Calculated properties

amorphous 33.3Al2O3-52SiO2-14.7MgO (mol%) | r2SCAN+rVV10 (remark: a learned potential made the glass) | harmonic cV at 500 K 1.00 J/g·K | harmonic cV at 600 K 1.06 J/g·K
a-Sc40O60 | r2SCAN+rVV10 (remark: a learned potential made the glass) | harmonic cV at 100 K 0.232 J/g·K | harmonic cV at 150 K 0.397 J/g·K | harmonic cV at 200 K 0.527 J/g·K | harmonic cV at 250 K 0.620 J/g·K | harmonic cV at 300 K 0.686 J/g·K | harmonic cV at 400 K 0.767 J/g·K
amorphous 69ZnO-19Ga2O3-11.9SiO2 (mol%) | r2SCAN+rVV10 (remark: a learned potential made the glass) | harmonic cV at 500 K 0.601 J/g·K | harmonic cV at 600 K 0.622 J/g·K
amorphous Ge50Sn12Te38 | r2SCAN+rVV10 (remark: a learned potential made the glass) | harmonic cV at 100 K 0.190 J/g·K | harmonic cV at 150 K 0.219 J/g·K | harmonic cV at 200 K 0.232 J/g·K | harmonic cV at 250 K 0.239 J/g·K | harmonic cV at 300 K 0.243 J/g·K | harmonic cV at 400 K 0.246 J/g·K
amorphous Ga51Si30W19 oxide | r2SCAN+rVV10 (remark: a learned potential made the glass) | harmonic cV at 100 K 0.195 J/g·K | harmonic cV at 150 K 0.286 J/g·K | harmonic cV at 200 K 0.357 J/g·K | harmonic cV at 250 K 0.414 J/g·K | harmonic cV at 300 K 0.459 J/g·K | harmonic cV at 400 K 0.523 J/g·K
amorphous Fe64Mo13B23 alloy | r2SCAN (remark: a learned potential made the glass) | harmonic cV at 500 K 0.460 J/g·K | harmonic cV at 600 K 0.468 J/g·K
amorphous 42.9Al2O3-57.1SrO (mol%) | r2SCAN+rVV10 (remark: a learned potential made the glass) | harmonic cV at 500 K 0.690 J/g·K | harmonic cV at 600 K 0.719 J/g·K
amorphous 70.9In2O3·29.1WO3 | r2SCAN+rVV10 (remark: a learned potential made the glass) | harmonic cV at 100 K 0.160 J/g·K | harmonic cV at 150 K 0.229 J/g·K | harmonic cV at 200 K 0.280 J/g·K | harmonic cV at 250 K 0.318 J/g·K | harmonic cV at 300 K 0.346 J/g·K | harmonic cV at 400 K 0.381 J/g·K
a-Si0.92Ca0.08O0.334N1.057 | r2SCAN+rVV10 (remark: a learned potential made the glass) | harmonic cV at 500 K 0.945 J/g·K | harmonic cV at 600 K 1.01 J/g·K
amorphous Si90Al10 oxide | r2SCAN+rVV10 (remark: a learned potential made the glass) | harmonic cV at 500 K 0.973 J/g·K | harmonic cV at 600 K 1.04 J/g·K
a-Ga30As21Se49 | r2SCAN+rVV10 (remark: a learned potential made the glass) | harmonic cV at 100 K 0.221 J/g·K | harmonic cV at 150 K 0.270 J/g·K | harmonic cV at 200 K 0.293 J/g·K | harmonic cV at 250 K 0.306 J/g·K | harmonic cV at 300 K 0.313 J/g·K | harmonic cV at 400 K 0.321 J/g·K
amorphous 46.8B2O3-29SiO2-14.5Y2O3-9.7ZnO (mol%) | r2SCAN+rVV10 (remark: a learned potential made the glass) | harmonic cV at 100 K 0.258 J/g·K | harmonic cV at 150 K 0.387 J/g·K | harmonic cV at 200 K 0.494 J/g·K | harmonic cV at 250 K 0.585 J/g·K | harmonic cV at 300 K 0.662 J/g·K | harmonic cV at 400 K 0.782 J/g·K
amorphous Hf55Si26Al19 oxide | r2SCAN+rVV10 (remark: a learned potential made the glass) | harmonic cV at 500 K 0.438 J/g·K | harmonic cV at 600 K 0.458 J/g·K
amorphous 64.6TiO2-31.2HfO2-4.2Ta2O5 (mol%) | r2SCAN+rVV10 (remark: a learned potential made the glass) | harmonic cV at 100 K 0.163 J/g·K | harmonic cV at 150 K 0.256 J/g·K | harmonic cV at 200 K 0.330 J/g·K | harmonic cV at 250 K 0.386 J/g·K | harmonic cV at 300 K 0.428 J/g·K | harmonic cV at 400 K 0.482 J/g·K
amorphous 61.7In2O3-15Al2O3-10.3Ga2O3-13.1SnO2 (mol%) | r2SCAN+rVV10 (remark: a learned potential made the glass) | harmonic cV at 500 K 0.470 J/g·K | harmonic cV at 600 K 0.485 J/g·K
amorphous 67TiO2·21SiO2·12HfO2 | r2SCAN+rVV10 (remark: a learned potential made the glass) | harmonic cV at 500 K 0.702 J/g·K | harmonic cV at 600 K 0.733 J/g·K
amorphous Si91Ba9 oxide | r2SCAN+rVV10 (remark: a learned potential made the glass) | harmonic cV at 100 K 0.244 J/g·K | harmonic cV at 150 K 0.371 J/g·K | harmonic cV at 200 K 0.478 J/g·K | harmonic cV at 250 K 0.568 J/g·K | harmonic cV at 300 K 0.644 J/g·K | harmonic cV at 400 K 0.760 J/g·K
amorphous 51.3SnO2-28.7GeO2-17.4WO3-2.6Al2O3 (mol%) | r2SCAN+rVV10 (remark: a learned potential made the glass) | harmonic cV at 100 K 0.167 J/g·K | harmonic cV at 150 K 0.246 J/g·K | harmonic cV at 200 K 0.306 J/g·K | harmonic cV at 250 K 0.353 J/g·K | harmonic cV at 300 K 0.389 J/g·K | harmonic cV at 400 K 0.437 J/g·K
a-La0.46Hf0.38Si0.16O1.615N0.103 | r2SCAN+rVV10 (remark: a learned potential made the glass) | harmonic cV at 100 K 0.149 J/g·K | harmonic cV at 150 K 0.212 J/g·K | harmonic cV at 200 K 0.259 J/g·K | harmonic cV at 250 K 0.294 J/g·K | harmonic cV at 300 K 0.319 J/g·K | harmonic cV at 400 K 0.352 J/g·K
amorphous Si75Ca25 oxynitride with 18% N | r2SCAN+rVV10 (remark: a learned potential made the glass) | harmonic cV at 500 K 0.930 J/g·K | harmonic cV at 600 K 0.986 J/g·K
a-Al0.58Hf0.27Si0.15O0.684N0.684 | r2SCAN+rVV10 (remark: a learned potential made the glass) | harmonic cV at 100 K 0.144 J/g·K | harmonic cV at 150 K 0.236 J/g·K | harmonic cV at 200 K 0.318 J/g·K | harmonic cV at 250 K 0.385 J/g·K | harmonic cV at 300 K 0.439 J/g·K | harmonic cV at 400 K 0.513 J/g·K
amorphous 52.9SiO2-25.7B2O3-21.3Y2O3 (mol%) | r2SCAN+rVV10 (remark: a learned potential made the glass) | harmonic cV at 500 K 0.795 J/g·K | harmonic cV at 600 K 0.844 J/g·K
a-Ge40S60 | r2SCAN+rVV10 (remark: a learned potential made the glass) | harmonic cV at 500 K 0.495 J/g·K | harmonic cV at 600 K 0.501 J/g·K
amorphous 57.7PbO-19.4Bi2O3-22.9SiO2 (mol%) | r2SCAN+rVV10 (remark: a learned potential made the glass; the cells have voids) | harmonic cV at 100 K 0.137 J/g·K | harmonic cV at 150 K 0.176 J/g·K | harmonic cV at 200 K 0.204 J/g·K | harmonic cV at 250 K 0.225 J/g·K | harmonic cV at 300 K 0.240 J/g·K | harmonic cV at 400 K 0.260 J/g·K
amorphous 70.1SiO2-26La2O3-3.9B2O3 (mol%) | r2SCAN+rVV10 (remark: a learned potential made the glass) | harmonic cV at 100 K 0.204 J/g·K | harmonic cV at 150 K 0.295 J/g·K | harmonic cV at 200 K 0.366 J/g·K | harmonic cV at 250 K 0.422 J/g·K | harmonic cV at 300 K 0.468 J/g·K | harmonic cV at 400 K 0.534 J/g·K
amorphous 43.8ZnO-31.2GeO2-20.8WO3-4.2In2O3 (mol%) | r2SCAN+rVV10 (remark: a learned potential made the glass) | harmonic cV at 100 K 0.194 J/g·K | harmonic cV at 150 K 0.274 J/g·K | harmonic cV at 200 K 0.333 J/g·K | harmonic cV at 250 K 0.379 J/g·K | harmonic cV at 300 K 0.413 J/g·K | harmonic cV at 400 K 0.460 J/g·K
amorphous Co77B23 | r2SCAN (remark: a learned potential made the glass) | harmonic cV at 100 K 0.220 J/g·K | harmonic cV at 150 K 0.319 J/g·K | harmonic cV at 200 K 0.379 J/g·K | harmonic cV at 250 K 0.418 J/g·K | harmonic cV at 300 K 0.444 J/g·K | harmonic cV at 400 K 0.474 J/g·K
amorphous Fe59W11Nb7P23 alloy | r2SCAN (remark: a learned potential made the glass) | harmonic cV at 100 K 0.196 J/g·K | harmonic cV at 150 K 0.265 J/g·K | harmonic cV at 200 K 0.303 J/g·K | harmonic cV at 250 K 0.325 J/g·K | harmonic cV at 300 K 0.338 J/g·K | harmonic cV at 400 K 0.353 J/g·K
a-Ge34Te20Se46 | r2SCAN+rVV10 (remark: a learned potential made the glass) | harmonic cV at 500 K 0.283 J/g·K | harmonic cV at 600 K 0.284 J/g·K
a-As23Se77 | r2SCAN+rVV10 (remark: a learned potential made the glass) | harmonic cV at 100 K 0.228 J/g·K | harmonic cV at 150 K 0.268 J/g·K | harmonic cV at 200 K 0.288 J/g·K | harmonic cV at 250 K 0.298 J/g·K | harmonic cV at 300 K 0.304 J/g·K | harmonic cV at 400 K 0.311 J/g·K
amorphous 77.2TiO2-8.7Ta2O5-14.1ZrO2 (mol%) | r2SCAN+rVV10 (remark: a learned potential made the glass) | harmonic cV at 100 K 0.192 J/g·K | harmonic cV at 150 K 0.307 J/g·K | harmonic cV at 200 K 0.398 J/g·K | harmonic cV at 250 K 0.467 J/g·K | harmonic cV at 300 K 0.518 J/g·K | harmonic cV at 400 K 0.585 J/g·K
amorphous 44.9Ta2O5-39.1ZrO2-8.7SiO2-7.2BaO (mol%) | r2SCAN+rVV10 (remark: a learned potential made the glass) | harmonic cV at 100 K 0.143 J/g·K | harmonic cV at 150 K 0.210 J/g·K | harmonic cV at 200 K 0.262 J/g·K | harmonic cV at 250 K 0.301 J/g·K | harmonic cV at 300 K 0.330 J/g·K | harmonic cV at 400 K 0.370 J/g·K